r2SCAN+U predicts that V7SrO12 (space group C2/m) has a calculated bandgap energy of 0.00 eV.

GW (G₀W₀@r2SCAN) gives FeMgF4 (space group Cmmm) a calculated bandgap energy of 5.81 eV.

r2SCAN meta-GGA gives Ba5AgAu4 (space group P4/mmm) a calculated bandgap energy of 0.00 eV.

r2SCAN+SOC gives TiHfSi4 (space group C2/m) a calculated bandgap energy of 0.00 eV.

r2SCAN meta-GGA predicts that Ca5Y3Mn3Ti5O24 (space group P1) has a calculated bandgap energy of 0.18 eV.

r2SCAN meta-GGA gives gunningite (ZnSO4·H2O) a calculated bandgap energy of 5.25 eV.

G0W0 with spin-orbit coupling predicts that Cd2Si2SbP3 (space group C2) has a calculated bandgap energy of 1.53 eV.

r2SCAN meta-GGA predicts that RhMnMg2As2 (space group Ibam) has a calculated bandgap energy of 0.00 eV.